DFT results

* CdAlAsSe [R3m, rhombohedral]: r²SCAN net magnetic moment 0.00 μB per formula unit
* Fe7Co5MnNi [P4mm]: GGA-PBEsol (remark: doubtful; another spin order may be lower) net magnetic moment 28.86 μB per formula unit
* Zr₉N₁₀ [P6₃/mmc, hexagonal]: r²SCAN net magnetic moment 0.00 μB per formula unit
* BaPbSeIF [P4/nmm, tetragonal]: optB86b-vdW net magnetic moment 0.00 μB per formula unit
* La2MgTiO6 [P21/c]: r2SCAN+rVV10 net magnetic moment 0.00 μB per formula unit
* GaMoF6 [R-3]: r2SCAN+U (remark: the magnetic order is undecided) net magnetic moment 3.00 μB per formula unit
* nitryl fluoride (NO₂F) [C2/c, monoclinic]: r2SCAN+rVV10 net magnetic moment 0.00 μB per formula unit
* LaCoSi [P2₁3, cubic]: r²SCAN net magnetic moment 0.00 μB per formula unit
* orthorhombic FeGaO3 [Pna21]: r²SCAN net magnetic moment 0.00 μB per formula unit
* NaMo3O4(PO4)3 [P-1]: r2SCAN+U net magnetic moment 0.00 μB per formula unit
* WCoNi2 [Pmmm]: LDA (VWN) (remark: not the ground state) net magnetic moment 0.00 μB per formula unit
* rhombohedral lanthanum manganite: HSE net magnetic moment 4.0 μB per formula unit
* Co₃CuAl₄ [Im3̄m, cubic]: r²SCAN (remark: the magnetic order is undecided) net magnetic moment 2.01 μB per formula unit
* cesium hexafluorotantalate (CsTaF₆) [R3̄m, rhombohedral]: r²SCAN net magnetic moment 0.00 μB per formula unit
* bismuth ferrite (BiFeO₃) [R3c, rhombohedral]: GGA-PBEsol (remark: not the ground state) net magnetic moment 3.18 μB per formula unit
* rock salt cobalt(II) oxide: r²SCAN net magnetic moment 0.00 μB per formula unit
* MnFeZnAl [Pmmm, orthorhombic]: r²SCAN (remark: another spin order may be lower) net magnetic moment 5.49 μB per formula unit
* Ce₂Sb [I4/mmm, tetragonal]: r²SCAN net magnetic moment 3.22 μB per formula unit
* Fe31Si12 [P321]: r²SCAN net magnetic moment 74.25 μB per formula unit
* Ti₃Ru₄Si [Im3̄m, cubic]: r²SCAN net magnetic moment 0.00 μB per formula unit
* Mn₃P [I4̄, tetragonal]: r²SCAN (remark: the magnetic order is undecided) net magnetic moment 0.00 μB per formula unit
* EuP₂O₄I [P4/mmm, tetragonal]: HSE (remark: another spin order may be lower) net magnetic moment 6.03 μB per formula unit
* Mn₅SeTe₄ [I4̄m2, tetragonal]: TM (remark: not the ground state) net magnetic moment 24.99 μB per formula unit
* TaCrIrNi [Pmmm, orthorhombic]: OFR2 (remark: another spin order may be lower) net magnetic moment 1.26 μB per formula unit
* GeNb₂O₆ [C2/c, monoclinic]: GGA-PBEsol net magnetic moment 0.00 μB per formula unit
* YTeBr [Pmmn, orthorhombic]: rev-vdW-DF2 net magnetic moment 0.00 μB per formula unit
* Ni₂₀Al₃B₆ [Fm3̄m, cubic]: GGA-PBE net magnetic moment 0.00 μB per formula unit
* KPu₂Br₈ [P1̄, triclinic]: r2SCAN+U net magnetic moment 9.00 μB per formula unit
* Bi4Ti3O12 [I-43d]: r2SCANh net magnetic moment 0.00 μB per formula unit
* monoclinic cerium phosphate: optB86b-vdW net magnetic moment 1.00 μB per formula unit
* SmScP₂ [R3̄m, rhombohedral]: GGA-PBEsol (remark: other calculations of this phase find no net moment) net magnetic moment 5.17 μB per formula unit
* Mn₄Sb₂Sn₂O₁₃ [P1, triclinic]: r²SCAN net magnetic moment 0.00 μB per formula unit